ordered Ti$_{2}$Ga$_{2.5}$Al$_{0.5}$ [P4/m] was studied in r²SCAN, where its field gradient Vzz (Ti) equals 2.52 ×10²¹ V/m², its field gradient's asymmetry (Ti) equals 0.98, its quadrupole coupling size (Ti) equals 15.1 MHz, its highest NQR line (Ti) equals 2.90 MHz, its field gradient Vzz (Al) equals 3.06 ×10²¹ V/m² and its field gradient's asymmetry (Al) equals 0.00.

Within r²SCAN, ZrGaCuS$_{3}$ [Cmcm] is found to have a nearest neighbours (Cu–S) of 2.27 Å, a nearest neighbours (Zr–S) of 2.59 Å and a nearest neighbours (Ga–S) of 2.87 Å.

Within r²SCAN, CsAsO2 [P3121] is found to have a density of 4.424 g/cm³, a mean distance to the nearest neighbour of 2.060 Å, a lattice constant a of 6.343 Å, a lattice constant c of 7.750 Å and a mean distance from the As site to its 2 nearest neighbours of 1.698 Å.

FeMn [Pmma] was studied in r²SCAN, where its mean Bader basin volume (Mn) equals 13.0 Å³ and its mean Bader basin volume (Fe) equals 13.8 Å³.

Within r²SCAN+rVV10, BiAsS$_{3}$(001) [Pnma] (top layer S, then Bi, from the bulk band edges) is found to have a surface ionization energy of 5.61 eV.

Within r²SCAN, BiTiS$_{2}$ [P$\bar{6}$m2] is found to have a lowest optical phonon at the zone centre (negative if imaginary) of 46.12 cm⁻¹.

Within HSE06+SOC, ordered AlSb$_{0.125}$As$_{0.875}$ [F$\bar{4}$3m] is found to have a undoped conductivity over relaxation time (900 K) of 0.00034 ×10¹⁸ per Ω m s.

The Al$_{\mathrm{Zn}}$ defect in beta-Zn$_{2}$P$_{2}$O$_{7}$ (in the growth limit that most favours this defect) was studied in r²SCAN with HSE06 band edges (remark: further charges may be stable), where its formation energy with Fermi level at valence band top (charge +1) equals -2.88 eV and its formation energy with Fermi level at valence band top (charge 0) equals 2.50 eV.

a cubic InAs (110)/tetragonal CuAlS$_{2}$ (110) junction was studied in r²SCAN+rVV10, where its work of separation equals 0.548 J/m², its shortest distance across equals 2.53 Å and its interface dipole equals -0.700 eV.

Nb$_{2}$BN [Cmcm] was studied in PBEsol, where its density equals 8.06 g/cm³, its energy above competing phases equals 13 meV/atom and its states at Fermi level equals 0.28 per eV per atom. Measurements on it find a density of 7.85 g/cm³ (orthorhombic, powder, X-ray density, nitrogen-deficient Nb2BN(1-x), X-ray diffraction).

Within r²SCAN, Nb$_{3}$Hf$_{5}$ [Pmmn] is found to have a volume of 20.8 Å³/atom.

ZnAuPdTi [F$\bar{4}$3m] was studied in r²SCAN, where its shear modulus equals 27.8 GPa, its Young's modulus equals 78.9 GPa, its Poisson ratio equals 0.42, its density equals 11.2 g/cm³, its hydrostatic bulk modulus equals 160 GPa and its universal anisotropy index equals 7.1.

Within HSE06, Ca$_{2}$SrSbO$_{6}$ [P1] is found to have a sizes of the largest moments within atomic spheres (O) of 0.48 μB.

Within r²SCAN, WMgSrBaO$_{6}$ [F$\bar{4}$3m] is found to have a field gradient Vzz (Ba) of 0.00 ×10²¹ V/m², a field gradient Vzz (Sr) of 0.00 ×10²¹ V/m², a field gradient Vzz (Mg) of 0.00 ×10²¹ V/m², a field gradient Vzz (W) of 0.00 ×10²¹ V/m², a field gradient Vzz (O) of 0.96 ×10²¹ V/m² and a field gradient's asymmetry (O) of 0.94.

AgPt$_{4}$ [R$\bar{3}$m] was studied in r²SCAN (remark: metallic, and in good metals electrons carry most of the heat), where its bulk over shear modulus equals 4.20, its longitudinal sound speed equals 3.99 km/s, its transverse sound speed equals 1.70 km/s, its mean sound speed equals 1.92 km/s, its Debye temperature equals 229 K and its minimum lattice thermal conductivity equals 0.66 W/(m K).

Within r²SCAN, V$_{2}$Sr$_{3}$H$_{2}$O$_{5}$(101) [Immm] (top layer H, then Sr and H, from the bulk band edges) is found to have a surface ionization energy of 2.24 eV.

Within r²SCAN with HSE06 band edges, the V$_{\mathrm{O}}$ defect in beta-ZnC$_{2}$O$_{4}$ (at (0.36, 0.71, 0.64) on a 4e lattice site) (remark: further charges may be stable) is found to have a transition level above valence band (+2/0) of 1.98 eV, a transition level below conduction band (+2/0) of 3.20 eV, a transition level above valence band (0/-1) of 4.05 eV, a transition level below conduction band (0/-1) of 1.13 eV, a transition level above valence band (-1/-2) of 4.46 eV and a transition level below conduction band (-1/-2) of 0.72 eV.

Within r²SCAN, IrMgAc$_{2}$O$_{6}$ [P2$_{1}$/c] is found to have a volume of 12.9 Å³/atom.

Within r²SCAN+U, NiP$_{2}$O$_{6}$ [C2/c] (T = 600 K) is found to have a median free path (heat carriers) of 7.9 nm, a median speed (heat carriers) of 3.2 km/s and a median lifetime (heat carriers) of 2.4 ps.

HfBa$_{2}$O$_{4}$ [I4/mmm] was studied in the study of doping limits (r²SCAN+rVV10, against HSE06's band edges), where its p-type doping limit above the valence-band top equals 0.62 eV and its n-type doping limit below the conduction-band bottom equals -0.39 eV.

LiRbGeF$_{6}$ [P312] was studied in HSE06, where its theoretical smallest direct gap equals 8.770 eV.

Within r²SCAN, AgSnO₅P [C2/c] (T/K = 600) is found to have a frequency below which heat is carried in 100 nm grains (50%) of 100 cm-1 and a frequency below which heat is carried in 100 nm grains (90%) of 511 cm-1.

PdIrLaGe$_{2}$ [P4/nmm] was studied in r²SCAN, where its resistivity times mean free path along worst axis equals 47.4 ×10⁻¹⁶ Ω m².

Within r²SCAN, Al$_{9}$Pd$_{4}$Y$_{11}$ [Cmmm] is found to have a resistivity times mean free path along worst axis of 68.3 ×10⁻¹⁶ Ω m².